First-principles data

r2SCAN meta-GGA predicts that SnPd₃La₂Ge₄ (P4̄m2) has a unit-cell volume (10 atoms) of 205.0 Å³.
PET-OMAD-S (machine-learned potential) gives W₅Ti₄ (P3̄m1) a conventional cell volume (9 atoms) of 140.4 Å³.
r²SCAN+rVV10 gives Au₄MgSc₃ (Im3̄m) a unit cell volume (16 atoms) of 299.2 Å³ and a volume per atom of 18.70 Å³.
PET-OMat-S (machine-learned potential) gives Ti₂NbSi₃C₆ (P3m1) a conventional cell volume of 145.5 Å³ and a number of atoms in the cell of 12.
HSE06 hybrid DFT predicts that BaRbF₃ (R3c) has a unit cell volume (hexagonal axes, 30 atoms) of 717.8 Å³.
PET-OMAD-S (machine-learned potential) gives HfSiC₂ (P6₃mc) a unit cell volume of 104.5 Å³ and a number of atoms in the cell of 8.
r²SCAN+D4 gives HgSe (mercury selenide) (C2/c) a volume of the unit cell (Z = 4) of 221.0 Å³.
r²SCAN+rVV10 predicts that GaMg₂LiSe₄ (Pmn2₁) has a unit cell volume of 394.4 Å³, a number of atoms in the cell of 16 and a volume per atom of 24.65 Å³.
r2SCAN meta-GGA predicts that alpha-PtTi has a unit cell volume (4 atoms) of 61.76 Å³.
r2SCAN meta-GGA predicts that ScLaSr₂O₅ (Pm) has a conventional cell volume of 1134 Å³ and a number of atoms in the cell of 72.
r2SCAN meta-GGA predicts that LaCrOS2 (Pnma) has a unit cell volume of 353.6 Å³, a number of formula units Z of 4 and a volume per atom of 17.68 Å³.
vdW-DF2 gives marcasite-type osmium diantimonide a unit cell volume (6 atoms) of 146.7 Å³ and a volume per atom of 24.45 Å³.
HSE06 hybrid DFT predicts that Mg4La4Al3CdIn4 (P-43m) has a volume of the conventional unit cell of 407.0 Å³ and a number of atoms in the cell of 16.
PET-MAD-S 1.6 (machine-learned potential) gives baddeleyite-type NbNO (P2₁/c) a unit cell volume (Z = 4) of 129.1 Å³.
r2SCAN meta-GGA predicts that GaAuHf₄N₂ (P6̄m2) has a unit cell volume (Z = 1) of 125.0 Å³.
DFT (PBEsol) gives YPd2In (Fm-3m) a unit cell volume (Z = 4) of 299.7 Å³ and a volume per atom of 18.73 Å³.
r²SCAN+rVV10 gives K₂NiC₂O₆ (R3̄m) a conventional cell volume (hexagonal axes, Z = 3) of 381.2 Å³.
revTPSS gives ordered CoGe₀.₂₅Si₀.₇₅ (R3) a conventional cell volume (hexagonal axes, 24 atoms) of 260.6 Å³.
r2SCAN meta-GGA gives Rh₃Mg₂Y (P3̄m1) a volume of the conventional unit cell of 98.88 Å³ and a number of formula units Z of 1.
r2SCAN meta-GGA predicts that Th3Al2C (P4132) has a unit cell volume of 558.5 Å³, a number of atoms in the cell of 24 and a volume per atom of 23.27 Å³.
DFT (PBE) predicts that MgZrHg6 (P-6m2) has a volume of the unit cell of 179.0 Å³, a number of formula units Z of 1 and a volume per atom of 22.38 Å³.
DFT (PBEsol) gives Mn3Co6Ga2Si (P-3m1) a volume of the unit cell of 132.2 Å³ and a number of formula units Z of 1.
PET-OMat-S (machine-learned potential) gives Fe₄Nb₂Zr₂AsP₃ (Pm) a unit-cell volume of 164.5 Å³ and a number of formula units Z of 1.
N12 gives LaZrBi (P4/nmm) a volume of the conventional unit cell (6 atoms) of 172.2 Å³.